DFT results

[r2SCAN+U] CoGa2F9 (C2/m) (remark: without LO-TO splitting): highest phonon wavenumber at q = 0 (without LO–TO splitting) = 703 cm-1
[HSE06 hybrid DFT] orthorhombic AZTS (Ag2ZnSnS4) (Aem2, orthorhombic) (remark: doubtful: it includes the strain energy of another functional's geometry): configurational energy (I-42m ordering taken as zero) = -3.617 meV per atom
[r2SCAN meta-GGA] CaYAlO4 (I4mm): energy spacing of the two uppermost valence bands = 0.10 eV
[r2SCAN0] orthorhombic strontium orthogermanate (Sr2GeO4) (Ama2, orthorhombic), (010) biaxial strain, ε = -3%: computed direct gap E_g,dir = 5.980 eV
[r2SCAN+rVV10] C6H12N5NaO5 (P-1): minimum sodium–oxygen bond distance d_min = 2.35 Å
[r2SCAN + spin-orbit coupling] rhombohedral ordered Mg0.5Hg0.5Se (R3m, rhombohedral) (remark: The undoped crystal's own electrons and holes change the coefficient by 10 μV/K or more up to 10¹⁸ per cm³ at 600 K and up to 10¹⁹ at 900 K, and the second set's often at heavier doping and lower temperature too. Those values, of which some even have their sign reversed, hang on the gap, and on giving electrons and holes the same relaxation time. r2SCAN usually makes a gap too narrow. HSE06 gives these bands a gap of 1.00 eV): electrical conductivity per relaxation time σ/τ of the undoped material at room temperature = 1.3e-05 ×10¹⁸ per Ω m s, electrical conductivity per relaxation time σ/τ of the undoped material at 600 K = 0.013 ×10¹⁸ per Ω m s, electrical conductivity per relaxation time σ/τ of the undoped material at 900 K = 0.16 ×10¹⁸ per Ω m s
[TASK] rhombohedral ordered MgSe0.5Te0.5 (11-20) (R-3m, rhombohedral), d_slab = 10.0 Å: surface ionization potential (IP) = 4.7 eV
[r2SCAN meta-GGA] Ni (Fm-3m), V migration by the vacancy mechanism, fcc, on Ni's site, paired with a vacancy of Ni: migration barrier for 3D percolation = 1.16 eV, energy at the top of the highest solute-atom jump = 0.96 eV, activation energy of diffusion = 2.69 eV, vacancy formation energy (E_vf) = 1.52 eV, E_b (solute–vacancy, positive = attractive) = -0.01 eV [measured: Ni (phase not stated): activation energy of diffusion = 66.5 kcal/mol, or 2.88 eV (polycrystal, for V, 1073 to 1573 K, radiotracer)]
[HSE06 hybrid DFT] trigonal SnCaTeO6 (10-10) (P-31c, trigonal), terminated by Sn (out of SnTe) over 2 O, 2 O, Te (out of SnTe) and 2 O, from the bulk band edges: surface electron affinity = 1.7 eV
[r2SCAN meta-GGA] tetragonal AlPt2TiCa (I-4m2, tetragonal): average volume of calcium atoms by Bader partitioning = 13.6 Å³, average volume of titanium atoms by Bader partitioning = 10.9 Å³, average volume of platinum atoms by Bader partitioning = 32.1 Å³, average volume of aluminum atoms by Bader partitioning = 7.6 Å³
[r2SCAN meta-GGA] TiPd8Sb2 (C2/m), 121Sb Mössbauer spectrum: δ(Sb) relative to InSb = 1.00 mm/s, Sb Mössbauer quadrupole coupling constant e²qQ = 3.21 mm/s, antimony electric field gradient (V_zz) = -7.32 ×10²¹ V/m², EFG asymmetry (Sb) = 0.48
[r2SCAN meta-GGA] a-FeP (atomic ratio Fe:P = 75:25) (remark: a learned potential made the glass): mass density = 7.026 g/cm3, mean coordination = 12.1, mean bond length ⟨d⟩ = 2.551 Å, formation energy E_f = -0.150 eV/atom
[HSE06 hybrid DFT] zincblende cadmium(II) telluride, Ag–Na complex (Ag_Cd–Na_Cd): net magnetic moment of the defect with charge 0 = 0 μ_B, net magnetic moment of the defect with charge -2 = 0 μ_B
[MACE-MPA-0 (machine-learned potential)] Y3SiC (Pm-3m): frequency of the lowest Γ-point optical mode (negative values denote imaginary frequencies) = 99.27 cm-1
[r2SCAN meta-GGA] monoclinic W2CrFeN4 (P21/m, monoclinic): ρ = 11.34 g/cm3, signed distance to the hull of all other phases (positive above) = 56 meV per atom, cohesive energy of the solid = 5.91 eV/atom, N(E_F) = 0.16 per eV per atom
[r2SCAN + spin-orbit coupling] As2Se2S (C2/m): valence-band spin splitting = 0.00 meV, valence-band spin-splitting coefficient α = 0.00 eV Å, conduction band spin-splitting energy = 0.00 meV, linear spin-splitting coefficient of the conduction band = 0.00 eV Å
[r2SCAN with HSE06 band edges] tetragonal magnesium tin nitride (MgSnN2) (I-42d, tetragonal), Mg vacancy defect, atomic chemical potentials pinned by the products of host decomposition: defect formation energy at the valence band maximum (q = +4) = 3.16 eV, defect formation energy at the valence band maximum (q = +3) = 2.95 eV, defect formation energy at the valence band maximum (q = +2) = 3.27 eV, defect formation energy at the valence band maximum (q = +1) = 5.02 eV, defect formation energy at the valence band maximum (q = -1) = 7.16 eV, defect formation energy at the valence band maximum (q = -2) = 8.92 eV
[r2SCAN shifted to the HSE06 gap] monoclinic CaEuO2H2I2 (Cm, monoclinic): long-wavelength index of refraction = 1.83, ε_∞ = 3.35, refractive index at a wavelength of 589 nm = 1.88, optical birefringence (λ → ∞) = 0.025, birefringence Δn at 589 nm = 0.027, Abbe number V_d = 21
[r2SCAN meta-GGA] monoclinic NbLaBa2O6 (P21/c, monoclinic): electron effective mass along b = 0.60 m₀, electron m* at 5° relative to the a axis = 0.67 m₀, electron effective mass at 5° from c* = 4.2 m₀
[r2SCAN meta-GGA] NpPtPH (P3m1): imaginary dielectric function ε_2 (interband only) at 0.5 eV = 21, imaginary dielectric function ε_2 (interband only) at 0.75 eV = 20, imaginary dielectric function ε_2 (interband only) at 1 eV = 15, imaginary dielectric function ε_2 (interband only) at 1.25 eV = 12, imaginary dielectric function ε_2 (interband only) at 1.5 eV = 11, imaginary dielectric function ε_2 (interband only) at 2 eV = 11
[r2SCAN meta-GGA] monoclinic Al3V4Y2N3 (C2/c, monoclinic): net magnetic moment μ = 0.0 μB per atom
[r2SCAN+U] Sr2CoFeO6 (Cmmm): average volume of strontium atoms by Bader partitioning = 15.0 Å³, average volume of cobalt atoms by Bader partitioning = 6.9 Å³, average volume of iron atoms by Bader partitioning = 6.6 Å³, average volume of oxygen atoms by Bader partitioning = 11.7 Å³
[r2SCAN+rVV10] Pb (100)/ML ZrSe3 (remark: the sheet didn't stay whole): unrelaxed work of separation W_sep = 0.725 J m-2, out-of-plane spacing between the 2D layer and the electrode = 3.08 Å, contact work function = 3.99 eV, VL shift on addition of the two-dimensional layer = 1.27 eV
[HSE06 + spin-orbit coupling] monoclinic ordered Mg0.25Zn0.75S (Pm, monoclinic), free holes: maximum power factor per unit relaxation time (PF/τ) for Seebeck magnitudes ≥ 100 μV/K at room temperature = 11 ×10¹⁰ W/(m K² s)
[DFT (PBEsol)] orthorhombic NbAlPb2O6 (Pmm2, orthorhombic) (remark: without LO-TO splitting): highest phonon wavenumber at q = 0 (without LO–TO splitting) = 711 cm-1
[r2SCAN meta-GGA] CrFeIr2 (P4/mmm): net magnetic moment μ = 0.0 μB per atom
[r2SCAN+rVV10] Sr2CuO2Br2 (I4/mmm), at 600 K: a-axis lattice thermal conductivity of a single 100 nm grain = 2.3 W/(m K), lattice contribution to the thermal conductivity along b within one grain of size 100 nm = 2.3 W/(m K), intragrain lattice thermal conductivity along c for a grain size of 100 nm = 0.51 W/(m K)
[r2SCAN+rVV10] monoclinic VTeI (P21/m, monoclinic): magnetisation μ_0M = 0.27 T
[r2SCAN meta-GGA] CaCuN (P42/mmc), at 300 K: lattice thermal conductivity κ_L = 12 W/(m K), isotopically pure κ_ph = 12 W/(m K), lattice contribution to the thermal conductivity with 100 nm grains = 9.2 W/(m K), phonon thermal diffusivity = 5.0 mm²/s, heat capacity at constant volume (C_v) = 2.32 MJ/(m³ K), C_v-weighted anharmonic phonon linewidth as % of frequency = 1.3
[r2SCAN meta-GGA] hexagonal Ti2Se (P63/mmc, hexagonal), -3.6% equibiaxial strain in (0001), other strain components zero: frequency of the lowest Γ-point optical mode (negative values denote imaginary frequencies) = 102.3 cm-1
[r2SCAN meta-GGA] tetragonal Ga4Pd3Ba2Ge (P-4m2, tetragonal): minimum palladium–gallium bond distance d_min = 2.59 Å, minimum gallium–germanium bond distance d_min = 2.65 Å, minimum barium–gallium bond distance d_min = 3.42 Å
[r2SCAN + spin-orbit coupling] monoclinic C13H15BrF4N2 (Cc, monoclinic): valence-band spin splitting = 20 meV, valence-band spin-splitting coefficient α = 0.11 eV Å, conduction band spin-splitting energy = 0.00 meV